First-principles data

With r2SCAN+U shifted to the HSE06 gap, we obtain for Fe2OCl2 (Fddd) a direct optical absorption onset E_onset at 1 μm⁻¹ of 3.88 eV, a calculated onset–gap separation (E_onset − E_gap) of 0.36 eV, a direct optical absorption onset E_onset at 10 μm⁻¹ of 4.49 eV, a direct absorption coefficient at 589 nm of 0.00 per μm and a photovoltaic efficiency limit of a 0.5 μm film from direct optical transitions of 0.4 %.
With r2SCAN meta-GGA, we obtain for K2Li2CeS4 (C2/m) a bandgap (r2SCAN, SOC not included) of 1.33 eV.
With r2SCAN meta-GGA, we obtain for CsTlW2O8 (P-3m1) an electron effective mass in the ab plane of 6.5 mₑ and a conduction-band effective mass along c of 11 mₑ.
Calculations on HfZr5Al2 (Pbam) with r2SCAN meta-GGA yield a (ρλ)_max (worst transport axis) of 16.2 ×10⁻¹⁶ Ω m².
Calculations on the aluminum–titanium anti-site defect pair in AlTi3N4 (Pm-3m) (charge: 0) with r2SCAN meta-GGA yield a total energy change on exchanging the positions of two nearby atoms of -1.74 eV.
With r2SCAN+D3(BJ), we obtain for ScBrI2 (C2/m) a lowest ω_opt(Γ) (< 0 if imaginary) of 33.44 1/cm.
With HSE06 hybrid DFT, we obtain for LiFeSiO4 (Pc) a maximum absolute site-projected moment within Fe spheres of 3.86 Bohr magnetons and a maximum absolute site-projected moment within O spheres of 0.14 Bohr magnetons.
Calculations on Y2Ge2O7 (C2/m) with HSE06 hybrid DFT yield a calculated energy band gap of 5.90 eV.
With PBEsol+D3(BJ), we obtain for Mg6Cd2Zn4Te3S9 (Pm) (remark: doubtful: it includes the strain energy of another functional's geometry) a ΔHf of -0.90 eV atom⁻¹.
With MACE-MPA-0 (machine-learned potential), we obtain for Zr2NbSi2 (P4/mbm) (-2.4% uniaxial strain along [110]) a strain energy per atom of 7.980 meV per atom and a uniaxial stress σ (positive in tension) of -6.004 GPa.
Calculations on AgCl4 (C2/m) with r2SCAN+D3(BJ) yield a ρ of 3.012 g/cm3, a mean nearest-neighbor separation of 2.250 angstrom, an a of 7.063 angstrom, a length of lattice vector b of 12.99 angstrom, a unit-cell parameter c of 6.273 angstrom and a β angle of the conventional unit cell of 106.9 degrees.
With r2SCAN meta-GGA, we obtain for FeNi4Al5 (P4/mmm) a (ρλ)_max (worst transport axis) of 17.6 ×10⁻¹⁶ Ω m².
With r2SCAN meta-GGA, we obtain for Ba2Rh3InSn4 (P-4m2) a magnitude of CQ(In) of 114 MHz and a max. NQR freq. (In) of 18.9 MHz.
Calculations on C10H8N2S (P-1) with HISS yield a calculated direct gap Eg,dir of 4.639 eV and a harmonic mean of the directional hole effective masses of 2.926 mₑ.
Calculations on the (001) surface of Y4Al4O11 (P1) with r2SCAN meta-GGA (remark: may be polar) yield a surface energy γ of 1.79 J m⁻².
With r2SCAN meta-GGA, we obtain for BaAu9Zn3 (C2/m) an unscreened plasma frequency of 5.16 eV, an rms electron group velocity at EF of 8.27 ×10⁵ m/s, a ρ0 × λ of 16.0 ×10⁻¹⁶ Ω m², a minimum plasma energy ħω_p of 4.90 eV, a maximum plasma frequency of 5.29 eV and a product of resistivity and electron mean free path along the most favourable axis of 15.3 ×10⁻¹⁶ Ω m².
Calculations on K4YNp3Se8 (R-3m) with r2SCAN+rVV10 yield a magnetic moment per atom of 0.75 μ_B/atom.
With HSE06 hybrid DFT, we obtain for Ba2CaPtO6 (Fm-3m) a calculated smallest valence-to-conduction band separation at the same k-point of 0.85 eV.
Calculations on ScAsO3 (R3m) with TASK yield a calculated energy band gap of 5.57 eV.
Calculations on Hf2TiN4 (Pnma) with r2SCAN meta-GGA yield a calculated energy band gap of 0.20 eV.
With r2SCAN meta-GGA, we obtain for La4YSn3 (I4/mcm) a shear elastic modulus of 19.8 GPa, a Young's modulus of 52.6 GPa, a transverse contraction ratio of 0.33, a ρ of 6.51 g/cm3, a bulk modulus of elasticity of 49.7 GPa and an AU of 0.80.
With r2SCAN+rVV10, we obtain for In5P3Te3 (Pmm2) a V/N of 29.9 Å3/atom.
With MACE-MPA-0 (machine-learned potential), we obtain for Sc3Ir2Ag (Cmmm) a K0 of 123 GPa.
With r2SCAN meta-GGA, we obtain for CuGa5 (Cmmm) an interband ε2 at 3 eV of 8.1 and an interband ε2 at 5 eV of 3.1.
With SOGGA11, we obtain for Sr3PtO4 (I4/mmm) an electron band mass of 0.81 mₑ.
Calculations on NiSbSe (P213) with r2SCAN meta-GGA yield a color coordinate L* of 75, a CIELAB a* of 2, a CIE 1976 b* coordinate of -6 and a CIELAB chroma of 6.
With DFT (PBEsol), we obtain for Ni6In2N (Fm-3m) an electronic density of states near the Fermi level (within about 0.4 eV) of 0.621 states/eV per atom.
Calculations on BaLa2Mn3O9 (P-3c1) with r2SCAN+U yield a Mn 3d orbital occupancy per atom of 4.9, a Mn 3d-band center vs. EF (occupied states) of -4.41 eV, an O 2p orbital occupancy per atom of 5.0 and an O 2p-band center vs. EF (occupied states) of -3.62 eV.
With r2SCAN meta-GGA, we obtain for BaCa2(CO3)2F2 (Cmcm) (at 600 K) a 50% quantile of the κL-weighted phonon frequency distribution of 58 1/cm and a 90% quantile of the κL-weighted phonon frequency distribution of 353 1/cm.
Calculations on Mn3Cu5 (P2/m) with DFT (PBEsol) yield a K0 of 141 GPa.
Calculations on CoAs2 (cobalt diarsenide) (P21/c) with r2SCAN meta-GGA yield a Co 3d orbital occupancy per atom of 7.9, a centroid of the occupied Co 3d PDOS (E_VBM = 0) of -2.03 eV, an As 4s orbital occupancy per atom of 1.7, a centroid of the occupied As 4s PDOS (E_VBM = 0) of -11.12 eV, an As 4p orbital occupancy per atom of 3.4 and a centroid of the occupied As 4p PDOS (E_VBM = 0) of -3.69 eV.
Calculations on EuAg2Al3 (P6/mmm) with r2SCAN meta-GGA yield a calculated energy band gap of 0.00 eV.